Computed values

Formula  Symmetry  Functional  Result
AuPdW  P4/nmm  r²SCAN  W 5d partial density of states at the Fermi level per eV per W atom 0.62; Pd 4d partial density of states at the Fermi level per eV per Pd atom 0.20; Au 5d partial density of states at the Fermi level per eV per Au atom 0.10
Sn2Y4Ge  C2/m  r²SCAN  Y 4d partial density of states at the Fermi level per eV per Y atom 0.69; Sn 5s partial density of states at the Fermi level per eV per Sn atom 0.010; Sn 5p partial density of states at the Fermi level per eV per Sn atom 0.11; Ge 4s partial density of states at the Fermi level per eV per Ge atom 0.008; Ge 4p partial density of states at the Fermi level per eV per Ge atom 0.080
AuCu2Ti2  P4/mbm  r²SCAN  Ti 3d partial density of states at the Fermi level per eV per Ti atom 1.79; Cu 3d partial density of states at the Fermi level per eV per Cu atom 0.19; Au 5d partial density of states at the Fermi level per eV per Au atom 0.17
La3MnSe6  Cmc21  r²SCAN+rVV10  La 5d partial density of states at the Fermi level per eV per La atom 0.10; La 4f partial density of states at the Fermi level per eV per La atom 0.049; Mn 3d partial density of states at the Fermi level per eV per Mn atom 0.82; Se 4p partial density of states at the Fermi level per eV per Se atom 0.51